Bi₂TeS₂ [#160], gap: HSE06, wavelength: 589, thickness: 500 | an independent-particle absorption spectrum with spin-orbit coupling (r²SCAN, with HSE06's shift) | calculated absorption onset offset E_onset − E_g including SOC 0.07 eV | refractive index n at 589 nm (with SOC) 5.00 | birefringence Δn at 589 nm including spin-orbit coupling 0.017